First-principles data

We ran r²SCAN+D3(BJ) on a freestanding sheet of monoclinic NbMoSe<sub>2</sub>Te<sub>2</sub> (Cm) (1-layer slab) and found that its cleavage energy E<sub>cl</sub> is 0.51 J m-2. When Ca2MgP2 (Cmc21) is calculated with HSE06 hybrid DFT, the ε<sub>inf</sub> is 6.93, the refraction index is 2.63, the birefringence is 0.012, the electronic zero-frequency reflectivity R(0) is 0.202 and the electronic part of the polarisability (α<sub>el</sub>) is 18.7 Å³ per formula unit. When Zn2Co3O8 (P63mc) is calculated with r²SCAN+U, the conduction-band density-of-states effective mass is 19 m0, the effective conduction band density of states (300 K) is 2.1e+21 per cm³, the CB1–CB2 separation within the CBM spin channel is 0.00 eV, the m<sub>h</sub>* is 9.7 m0, the hole density-of-states effective mass is 9.8 m0 and the effective DOS N<sub>v</sub> (T = 300 K) is 7.7e+20 per cm³. We ran r²SCAN+SOC on tetragonal Hf<sub>2</sub>FeCoIr<sub>2</sub>Al<sub>2</sub> (P-4m2) and found that its MAE density is 0.81 MJ/m³ and its MAE is 0.59 meV per magnetic atom.